DFT results

| compound | space group | method | result |
|---|---|---|---|
| monoclinic beryllium vanadium oxide BeV2O6 | C2, No. 5 | r²SCAN+U | cell volume V (Z = 2) 250.9 Å³ |
| cubic mercury indium iodide HgInI | F-43m, No. 216 | vdW-DF2 | cell volume V 571.2 Å³; number of formula units Z 4; volume per atom 47.60 Å³ |
| hcp Cu | - | r²SCAN | cell volume V 23.00 Å³; number of atoms in the cell 2 |
| trigonal Co-Au-Cu-Sn compound CoAuCu4Sn6 | P-3m1, No. 164 | MACE-MPA-0 (machine-learned potential) | cell volume V 235.7 Å³; number of atoms in the cell 12 |
| rhombohedral barium indium tin arsenide BaIn2Sn2As2 | R-3m, No. 166 | r²SCAN+rVV10 | cell volume V (hexagonal axes, 21 atoms) 657.1 Å³ |
| orthorhombic HfAl4GeSb | Pmm2, No. 25 | r²SCAN | cell volume V (Z = 2) 300.3 Å³ |
| cubic Pt-Tl compound PtTl4 | Im-3m, No. 229 | r²SCAN | cell volume V (10 atoms) 291.7 Å³ |
| cubic hafnium tin technetium fluoride Hf7Sn8TcF48 | Fm-3m, No. 225 | r²SCAN0 | cell volume V (Z = 4) 5391 Å³ |
| rhombohedral CsSbTe2 | R3m, No. 160 | PBEsol | cell volume V (hexagonal axes, 12 atoms) 456.8 Å³ |
| WTa5Al2 | P-4m2 | PBEsol | cell volume V (Z = 1) 133.7 Å³ |
| tetragonal magnesium gold selenide MgAu2Se4 | I4_1/a, No. 88 | optPBE-vdW | cell volume V 645.8 Å³; number of atoms in the cell 28 |
| tetragonal Ti-Ir-Al compound TiIr4Al5 | P4/mmm, No. 123 | HSE06 | cell volume V (Z = 1) 138.8 Å³ |
| rhombohedral Ru-Ni-Cu compound Ru2Ni2Cu3 | R3m, No. 160 | PET-OMat-S (machine-learned potential) | cell volume V (hexagonal axes, Z = 3) 257.5 Å³ |
| Rb2CdF4 | I4/mmm | r²SCAN | cell volume V (Z = 2) 270.6 Å³ |
| merwinite (Ca3MgSi2O8) | - | r²SCAN | cell volume V (Z = 4) 655.8 Å³ |
| monoclinic silver gold iodide AgAu3I4 | C2/m, No. 12 | r²SCAN+rVV10 | cell volume V 515.4 Å³; number of formula units Z 2 |
| Pt7AuBi2Sb2 | I4/mmm | r²SCAN | cell volume V (24 atoms) 506.4 Å³ |
| trigonal hafnium titanium tin sulfide HfTiSnS6 | P3m1, No. 156 | r²SCAN+rVV10 | cell volume V 194.1 Å³; number of formula units Z 1; volume per atom 21.57 Å³ |
| trigonal scandium telluride Sc2Te | P-3m1, No. 164 | revTPSS | cell volume V 77.80 Å³; number of atoms in the cell 3 |
| cubic Co-Sn compound CoSn2 | Fm-3m, No. 225 | LDA | cell volume V 221.4 Å³; number of formula units Z 4; volume per atom 18.45 Å³ |
| orthorhombic ordered CsBr0.75I0.25 | Cmmm, No. 65 | AM05 | cell volume V (16 atoms) 826.6 Å³ |
| trigonal potassium lithium beryllium telluride KLiBeTe2 | P3m1, No. 156 | r²SCAN | cell volume V 136.0 Å³; number of atoms in the cell 5 |
| orthorhombic CsCaHClF | Pmmm, No. 47 | r²SCAN | cell volume V 120.3 Å³; number of atoms in the cell 5 |
| orthorhombic cobalt gallium oxide CoGa2O4 | Imma, No. 74 | MS2 | cell volume V 288.1 Å³; number of formula units Z 4; volume per atom 10.29 Å³ |